Calculated properties

AlFeBP3O12 (space group No. 173) by r²SCAN+U -> heat of formation -2.57 eV/atom
B2BrI5 (space group No. 6) by PET-OMat-S+D3(BJ) (machine-learned potential) -> heat of formation -0.41 eV/atom